orthorhombic SrGa2S2Se2 [Cccm] by DFT (PBEsol) → lowest zone-center optical phonon frequency (negative if imaginary) 51.23 1/cm, ⟨ε_∞⟩ 6.113, average κ_L at room temperature 2.671 W/m-K, average lattice thermal conductivity of the isotopically pure crystal at room temperature 2.705 W/m-K, orientationally averaged refractive index in the long-wavelength limit 2.472
Hf6CuTe2, (10-10)-oriented slab, approximately 13 Å thick, indexed in the ordered unit cell, with Sn on the outermost Hf sites by HSE06 hybrid DFT → D(E) averaged from about 0.2 eV below to about 0.2 eV above E_F 0.396 states/eV per atom
monoclinic C6H8BN3 [Cc] by r2SCAN+D4 → K_0 20 GPa
tetragonal PdNi5Se8 [I-4m2], neutral antisite selenium on the nickel sublattice (6-fold site), 28-atom simulation cell by optPBE-vdW → D(E) averaged from about 0.4 eV below to about 0.4 eV above E_F 0.626 states/eV per atom
Ta4SnC2As [P-6m2], +1.6% biaxial strain in the (0001) plane by r2SCAN+SOC → calculated bandgap 0.00 eV
tetragonal Y2Sc2BiP [I4mm] by r2SCAN meta-GGA → unscreened plasma frequency 2.19 eV, root-mean-square Fermi velocity 2.83 ×10⁵ m/s, ρλ 30.1 ×10⁻¹⁶ Ω m², minimum unscreened plasma frequency 0.46 eV, ω_p,max 2.66 eV, best-axis ρλ 20.4 ×10⁻¹⁶ Ω m²
tetragonal AgCuAl2Te4 [I-4] by r2SCAN+rVV10 → r2SCAN phonon thermal conductivity in the a direction at room temperature from Boltzmann transport theory 4.18 W/m-K, phonon thermal conductivity along b at room temperature from r²SCAN Boltzmann transport calculations 4.18 W/m-K, κ_ph ∥ c (300 K, BTE, r2SCAN) 3.40 W/m-K, Λ at κ_cum/κ_L = 0.5 (r2SCAN phonon BTE, 300 K) 132.9 nm, average lattice thermal conductivity κ_L at room temperature without isotope scattering (Boltzmann transport equation, r2SCAN) 3.96 W/m-K, Γ_4ph/Γ_total of heat-carrying phonons at room temperature (r2SCAN, BTE) 20.0 %
TiWSbAs3 [C2/m], (001) surface, slab: large by BEEF-vdW, on RPBE's structures → adsorption energy ΔE_H calculated with the BEEF-vdW functional 0.34 eV, ΔE_CO* (BEEF-vdW) -0.69 eV, ΔE_H* − ΔE_CO* (BEEF-vdW) 1.04 eV
monoclinic CuAlTeSe [Cc] by r2SCAN meta-GGA → high-frequency dielectric constant ε_∞ (r2SCAN) 7.88
orthorhombic BaSn2O5 [Immm] by r2SCAN meta-GGA → formation energy per atom -1.91 eV per atom
tetragonal Sc5Bi4Te [I4/m], (110)-oriented surface, outermost layer half a plane of ScTe, subsurface ScBi by r2SCAN+rVV10 → directionally averaged tensile surface stress 0.9 N/m
pyrite-type osmium(IV) sulfide, conduction electrons by HSE06 + SOC → thermoelectric power (TEP) at 600 K with doping of 1e+18 per cubic centimetre -407 μV/K, thermoelectric power (TEP) at 600 K with doping of 1e+19 per cubic centimetre -222 μV/K, thermoelectric power (TEP) at 600 K with doping of 1e+20 per cubic centimetre -76 μV/K
trigonal RbLiTeCl6 [P312] by r2SCAN+rVV10 → electron effective mass 2.20 m0
Ta2GaC MAX phase, dilute solid solution of copper by r2SCAN meta-GGA (remark: it replaces Ga) → solution energy E_sol at solute saturation 0.69 eV, solute relaxation volume 1.7 Å³ per solute atom
monoclinic TaNbTiSi6 [P2] by BEEF-vdW → D(E) averaged from about 0.2 eV below to about 0.2 eV above E_F 0.257 states/eV per atom
monoclinic CsPbAsO4 [P2_1/m], fluorine-on-oxygen substitution, 2e site (0.91, 0.25, 0.69) by HSE06 hybrid DFT → (+/−) defect level above the top of the valence band 2.57 eV, (+/−) defect level below the bottom of the conduction band 2.16 eV
hexagonal TiTaB4 [P6/mmm] by r2SCAN meta-GGA → avg. Im ε_inter for λ from 800 to 2500 nm 24
triclinic Mg2MnSbO6 [P1] by r2SCAN+U and HSE06 (remark: signs depend on the cell's orientation) → piezoelectric constant d11 -0.2 pC/N, piezoelectric constant d12 0.8 pC/N, piezoelectric constant d13 -0.1 pC/N, piezoelectric constant d14 0.8 pC/N, piezoelectric constant d15 2.2 pC/N, piezoelectric constant d16 0.0 pC/N
rhombohedral FeF3 [R-3c], (10-14) surface, ending in F over FeF by r2SCAN+U → outward shift δz of outer F atoms with respect to mid-slab -0.12 Å
cubic Cu6IrO8Br [Fm-3m] by r2SCAN meta-GGA → K/G 2.70, longitudinal wave velocity 6.13 km/s, shear wave velocity 3.05 km/s, mean acoustic wave velocity 3.42 km/s, Debye characteristic temperature 450 K, minimum phonon thermal conductivity 1.3 W/m-K
cubic CrPdFe4 [F-43m] by HSE06 hybrid DFT → formation energy per atom 0.13 eV per atom
tetragonal Mg2RhAl4Ge2 [I4/mmm] by r2SCAN meta-GGA → volume per atom 17.8 Å3/atom
orthorhombic Ga2SiO5 [Pnnm] by Boltzmann equation in r2SCAN → off-diagonal share of the lattice thermal conductivity at room temperature from r2SCAN Boltzmann transport 9.86 %, lattice thermal conductivity anisotropy ratio κ_max/κ_min at room temperature (BTE, r2SCAN) 1.72, κ_lat along the lowest-conductivity axis (T = 300 K, BTE, r²SCAN) 3.82 W/m-K, mean phonon Γ/ω (r2SCAN, 300 K) 2.8 %, κ_l,avg at room temperature (r²SCAN) 5.42 W/m-K
trigonal BaYPt2P2 [P-3m1] by r2SCAN meta-GGA → mean Bader basin volume V_Bader of Ba 25.4 Å^3, mean Bader basin volume V_Bader of Y 14.3 Å^3, mean Bader basin volume V_Bader of Pt 24.3 Å^3, mean Bader basin volume V_Bader of P 20.5 Å^3
Y3ScAs4 [Cmmm] by r2SCAN meta-GGA → perceptual lightness L* 68, a* (CIELAB colour) 0.00, colour coordinate b* 1, chroma C* 1
rhombohedral Sc2NiGaO6 [R3] by v2-sregTM → D(E) averaged from about 0.2 eV below to about 0.2 eV above E_F 0.317 states/eV per atom, degree of spin polarisation around E_F 100 %, largest on-site spin moment 0.899 μB
rhombohedral Ca2Rh3Zn [R-3m], under uniaxial strain of -1% in the [0001] direction by SOGGA → D(E) averaged from about 0.2 eV below to about 0.2 eV above E_F 0.876 states/eV per atom, strain energy per atom 0.920 meV atom⁻¹, uniaxial tensile stress (negative in compression) -1.722 GPa
V3Ir2Pt [P4/mmm] by r2SCAN meta-GGA → Fermi-level density of states 0.87 per eV per atom
Ag6Se2S [P42/mnm] by HSE06 hybrid DFT → calculated smallest direct band-gap energy E_g,dir 1.31 eV, calculated electronic band gap E_g with SOC included 0.90 eV
hexagonal Ca3MnN3 [P6_3/m] by r2SCAN shifted to the HSE06 gap → long-wavelength refractive index 2.51, electronic contribution to the dielectric constant 6.29, index of refraction n for 589 nm light 2.71, Δn(λ → ∞) 0.108, birefringence Δn at 589 nm 0.189, direct-transition absorption onset at α = 1 × 10⁴ cm⁻¹ 1.60 eV
orthorhombic Cs2TeS2 [Cmc2_1] by r2SCAN+rVV10 → calculated E_g^dir (with SOC) 1.48 eV
tetragonal magnesium indium telluride [I-4] by r2SCAN+rVV10 (remark: without LO-TO splitting) → highest-frequency Γ mode without LO–TO splitting 262 1/cm